Computed values

crystal, symmetry, method, result
LuOBr, R-3m, rVV10, "unit-cell volume (hexagonal axes, Z = 6) 364.3 Å³"
orthorhombic CaCu2In, Pmma, r2SCAN, unit-cell volume 152.7 Å³; number of atoms in the cell 8
tetragonal CaCuNiP2, I-4m2, HSE12s+SOC, unit-cell volume (Z = 2) 146.8 Å³; volume per atom 14.68 Å³
PdSi, I4/mcm, PET-OMAD-S (machine-learned potential), unit-cell volume 307.7 Å³; number of atoms in the cell 16
HoH2Cl, R-3m, r2SCAN+rVV10, "unit-cell volume (hexagonal axes, 24 atoms) 336.2 Å³"
monoclinic ZrSc2Fe3Pt6, C2/m, PBEsol, unit-cell volume 358.4 Å³; number of atoms in the cell 24
C40 TaSi2, P6422, PBE, unit-cell volume 131.9 Å³; number of formula units Z 3; volume per atom 14.66 Å³
hexagonal C40 TiSi2, -, r2SCAN, unit-cell volume 125.8 Å³; number of formula units Z 3; volume per atom 13.98 Å³